[DFT (r2SCAN)] Ti₆Fe₇Al₁₆ (Fm-3m, cubic) (remark: metallic, and in good metals electrons carry most of the heat): bulk over shear modulus = 1.45, longitudinal sound speed = 7.27 km/s, transverse sound speed = 4.36 km/s, mean sound speed = 4.82 km/s, Debye temperature = 590 K, minimum lattice thermal conductivity = 1.5 W/(m K)
[DFT (r2SCAN)] TiMnB (P-62m, hexagonal) (remark: metallic, and in good metals electrons carry most of the heat): bulk over shear modulus = 1.21, longitudinal sound speed = 8.39 km/s, transverse sound speed = 5.26 km/s, mean sound speed = 5.80 km/s, Debye temperature = 780 K, minimum lattice thermal conductivity = 2.1 W/(m K)
[DFT (r2SCAN)] BaSrCuSi₃ (Fmmm, orthorhombic) (remark: metallic, and in good metals electrons carry most of the heat): bulk over shear modulus = 1.30, longitudinal sound speed = 5.44 km/s, transverse sound speed = 3.35 km/s, mean sound speed = 3.70 km/s, Debye temperature = 382 K, minimum lattice thermal conductivity = 0.81 W/(m K)
[DFT (r2SCAN)] RhPt2Cu (Cmmm) (remark: metallic, and in good metals electrons carry most of the heat): bulk over shear modulus = 2.35, longitudinal sound speed = 4.87 km/s, transverse sound speed = 2.54 km/s, mean sound speed = 2.84 km/s, Debye temperature = 350 K, minimum lattice thermal conductivity = 0.95 W/(m K)
[DFT (r2SCAN)] NdRh₃B₂ (P6/mmm, hexagonal) (remark: metallic, and in good metals electrons carry most of the heat): bulk over shear modulus = 2.21, longitudinal sound speed = 5.96 km/s, transverse sound speed = 3.17 km/s, mean sound speed = 3.54 km/s, Debye temperature = 443 K, minimum lattice thermal conductivity = 1.2 W/(m K)
[r2SCAN+rVV10] RaIF (P4/nmm, tetragonal): bulk over shear modulus = 2.04, longitudinal sound speed = 2.93 km/s, transverse sound speed = 1.59 km/s, mean sound speed = 1.78 km/s, Debye temperature = 169 K, minimum lattice thermal conductivity = 0.35 W/(m K)
[r2SCAN+U] BaMo(PO₄)₂ (P-1, triclinic): bulk over shear modulus = 1.78, longitudinal sound speed = 5.31 km/s, transverse sound speed = 3.01 km/s, mean sound speed = 3.35 km/s, Debye temperature = 411 K, minimum lattice thermal conductivity = 1.1 W/(m K)
[DFT (r2SCAN)] Cu6GeMoS8 (F-43m): bulk over shear modulus = 3.31, longitudinal sound speed = 5.11 km/s, transverse sound speed = 2.37 km/s, mean sound speed = 2.67 km/s, Debye temperature = 303 K, minimum lattice thermal conductivity = 0.79 W/(m K)